Crystal, Symmetry, Method, Result
rhombohedral indium gallium oxide InGaO₃, R32, PBEsol, conventional cell volume (hexagonal axes) 335.5 Å³; number of formula units Z 6; volume per atom 11.18 Å³
tetragonal Na-Mg-In compound Na₂MgIn₄, I4/mmm, r2SCAN, unit cell volume (Z = 2) 350.6 Å³
MoPt5, P-62m, PET-OMAD-S (machine-learned potential), unit cell volume 89.50 Å³; number of formula units Z 1; volume per atom 14.92 Å³
monoclinic ordered MgGe₀.₅Si₀.₅N₂, P2₁, LDA, volume of the conventional unit cell (16 atoms) 175.3 Å³